At the PET-OMat-S (machine-learned potential) level, iridium palladium silicide (IrPdSi2) (space group Pmc2_1) shows a lowest zone-centre optic mode frequency (negative when imaginary) of 81.56 cm^-1. At the r²SCAN+U level, V2P3O10 (space group P2_1/m) shows a Curie–Weiss temperature of 451 K.